First-principles data

SrSn$_{2}$Ge$_{2}$ (space group P$\bar{3}$m1) by PET-MAD-S 1.6 (machine-learned potential) => cell volume (5 atoms) 139.9 Å³, volume per atom 27.97 Å³
TiPt2S5Se (space group P3m1) by r2SCAN+D3(BJ) => unit cell volume (9 atoms) 174.4 Å³
ordered Sn$_{0.6}$Si$_{0.4}$ (space group Imm2) by PBEsol => cell volume V (20 atoms) 558.0 Å³
4H-ZnSe by r2SCAN => conventional cell volume 182.0 Å³, number of formula units Z 4, volume per atom 22.75 Å³
GaAl$_{3}$N$_{4}$ (space group P$\bar{4}$m2) by SCAN => conventional cell volume 84.97 Å³, number of formula units Z 1, volume per atom 10.62 Å³
bixbyite In2O3 (space group Ia-3) by PET-OMat-S (machine-learned potential) => unit cell volume 1092 Å³, number of formula units Z 16
CdZrF6 (space group Fm-3m) by PBE => unit cell volume (32 atoms) 625.9 Å³
orthorhombic Li2Na2K3RbTe4 (space group No. 42) by r2SCAN => volume of the unit cell 1601 Å³, number of formula units Z 4
CsKIrF$_{6}$ (space group P312) by r2SCAN => volume of the unit cell (9 atoms) 201.6 Å³
tetragonal Cu2HgSnTe4 (space group I-42m) by r2SCAN+rVV10 => conventional cell volume (Z = 2) 476.6 Å³
MgZn5O6 (space group C2/m) by r2SCAN+D4 => cell volume 229.6 Å³, number of formula units Z 2
Sn$_{3}$TeSe$_{5}$ (space group P3m1) by r2SCAN+D3(BJ) => cell volume (Z = 1) 245.6 Å³
AuCu$_{4}$ (space group I4/m) by HSE06 => conventional cell volume 131.9 Å³, number of atoms in the cell 10
ScHgGaAl (space group Pmmm) by r2SCAN => cell volume V (Z = 1) 73.47 Å³
CaMg$_{5}$Ga$_{2}$ (space group C2/m) by HSE03 => volume of the unit cell 372.8 Å³, number of formula units Z 2, volume per atom 23.30 Å³
SbBPAs (space group R3m) by PBEsol => unit cell volume (hexagonal axes, 12 atoms) 216.9 Å³
In$_{7}$NSb$_{6}$ (space group R3m) by PET-OMat-S (machine-learned potential) => unit cell volume (hexagonal axes, Z = 3) 1413 Å³, volume per atom 33.64 Å³
Cs$_{2}$MgC$_{2}$O$_{6}$ (space group R$\bar{3}$m) by HSE06 => unit-cell volume (hexagonal axes, Z = 3) 556.7 Å³
alpha-Ti (space group P63/mmc) by r2SCAN => conventional cell volume (2 atoms) 34.60 Å³
Mn$_{3}$PtC (space group P$\bar{4}$m2) by HSE06 (remark: doubtful) => cell volume 66.73 Å³, number of atoms in the cell 5
ordered Mo$_{0.5}$W$_{0.5}$S$_{2}$ (space group P$\bar{6}$m2) by rVV10 => cell volume V (6 atoms) 111.4 Å³
Ta$_{2}$Zr$_{3}$VN$_{6}$ (space group P$\bar{6}$m2) by r2SCAN => cell volume V (12 atoms) 131.7 Å³, volume per atom 10.97 Å³
Ni$_{4}$Si$_{3}$P$_{9}$ (space group R3) by r2SCAN => cell volume (hexagonal axes) 714.7 Å³, number of atoms in the cell 48
SnSe (space group P6$_{3}$/mmc) by r2SCAN-L => unit cell volume (4 atoms) 112.1 Å³